Ti4FeCo3 (Im-3m) / PBE / unit cell volume (Z = 2) 211.4 Å³
tetragonal tantalum phosphide (TaP) (I4_1md) / r2SCAN / unit cell volume (Z = 4) 126.0 Å³
tetragonal rubidium cesium sulfide (RbCsS) (P4/nmm) / PBEsol / unit cell volume (Z = 2) 227.7 Å³
hexagonal rubidium platinum hydride (Rb2PtH6) (P6_3mc) / r2SCAN / unit cell volume 292.9 Å³ / number of formula units Z 2
alpha-Mo3Bi2O12 / r2SCAN / unit cell volume (Z = 4) 960.2 Å³
MnCo2Ni9 (P4/mmm) / r2SCAN / unit cell volume (12 atoms) 130.0 Å³ / volume per atom 10.84 Å³
Heusler GaPd2Li / PET-MAD-S 1.6 (machine-learned potential) / unit cell volume 216.8 Å³ / number of atoms in the cell 16
SrTiNiAs2 (I-4m2) / PBEsol / unit cell volume (Z = 2) 196.0 Å³ / volume per atom 19.60 Å³